DFT results

[DFT (r2SCAN)] Er2TeO6 [P42/mnm] (remark: 4f moments left out): magnetic moment = 0.00 μB/formula unit
[DFT (r2SCAN)] Pt2AuZn4 [No. 166]: magnetic moment = 0.00 μB/formula unit